First-principles data

We ran r²SCAN on triclinic Sn4GaAu5 (P1) and found that its unit cell volume (Z = 1) is 213.2 Å³ and its volume per atom is 21.32 Å³.

When MnGaAl2 (I4/mmm) is calculated with r²SCAN, the unit cell volume (Z = 2) is 117.1 Å³.

When orthorhombic Zn2Zr3Hf5Mg2 (Imm2) is calculated with PBEsol, the unit cell volume is 497.5 Å³, the number of formula units Z is 2 and the volume per atom is 20.73 Å³.

When rhombohedral LuHoS3 (R32) is calculated with r²SCAN, the unit cell volume (hexagonal axes, Z = 6) is 730.8 Å³ and the volume per atom is 24.36 Å³.

When cubic calcium bromide (CaBr2) (Fm-3m) is calculated with PBEsol, the unit cell volume (Z = 4) is 348.7 Å³.

We ran PBEsol on TaVCN (R3m) and found that its unit cell volume (hexagonal axes) is 118.0 Å³ and its number of atoms in the cell is 12.

When Au7CdInGa2 (C2) is calculated with HSE06, the unit cell volume is 420.2 Å³ and the number of formula units Z is 2.

We ran PBEsol on Rh2O3(II)-type alumina and found that its unit cell volume is 167.4 Å³ and its number of formula units Z is 4.

We ran PBE+D3(BJ) on CsK2TeH (P4/mmm) and found that its unit cell volume (5 atoms) is 170.1 Å³.

We ran r²SCANh on TlLaMo2O8 (I-4) and found that its unit cell volume (24 atoms) is 367.2 Å³.

We ran MACE-MPA-0 (machine-learned potential) on TiPS (P4/nmm) and found that its unit cell volume (6 atoms) is 83.19 Å³ and its volume per atom is 13.87 Å³.

We ran r²SCAN on monoclinic Fe3V4Y2C3 (C2/c) and found that its unit cell volume (48 atoms) is 635.0 Å³ and its volume per atom is 13.23 Å³.

When zinc-blende GaAs (F-43m) is calculated with r²SCAN, the unit cell volume is 182.0 Å³ and the number of formula units Z is 4.

When rhombohedral Pb3FeSeTe3 (R3m) is calculated with SevenNet-l3i5 (machine-learned potential) (remark: not the ground state), the unit cell volume (hexagonal axes, Z = 3) is 732.1 Å³.

When GdCo2In (Pmma) is calculated with r²SCAN, the unit cell volume is 147.4 Å³ and the number of formula units Z is 2.

We ran r²SCAN on cubic FeYSr2O6 (Fm-3m) and found that its unit cell volume is 520.3 Å³ and its number of formula units Z is 4.

When tetragonal AgTlTe2 (I-4m2) is calculated with revPBE+D3, the unit cell volume (8 atoms) is 219.4 Å³.

When hexagonal PtPrP (P63/mmc) is calculated with r²SCAN, the unit cell volume (12 atoms) is 248.2 Å³ and the volume per atom is 20.68 Å³.

We ran r²SCAN on orthorhombic HfSn2SiO8 (Imm2) and found that its unit cell volume is 266.0 Å³, its number of formula units Z is 2 and its volume per atom is 11.08 Å³.

We ran r²SCAN+rVV10 on monoclinic sodium antimony disulfide and found that its unit cell volume is 378.4 Å³, its number of atoms in the cell is 16 and its volume per atom is 23.65 Å³.

We ran PBE+D3(BJ) on tetradymite-type Sb2SeTe2 (R-3m) and found that its unit cell volume (hexagonal axes, 15 atoms) is 445.2 Å³.

When Fe2RhPt2 (C2/m) is calculated with r²SCAN, the unit cell volume is 140.3 Å³ and the number of atoms in the cell is 10.

When rhombohedral Bi7Pt4Sb (R3) is calculated with PBE, the unit cell volume (hexagonal axes, 36 atoms) is 940.5 Å³ and the volume per atom is 26.13 Å³.

When monoclinic PrKSiSe4 (P21) is calculated with r²SCAN, the unit cell volume (14 atoms) is 412.9 Å³.